Computed values

At the HSE06 level, monoclinic C$_6$H$_8$Cl$_2$N$_4$S$_2$ (space group P2$_1$/c, No. 14) shows a calculated E$_g$ of 3.51 eV.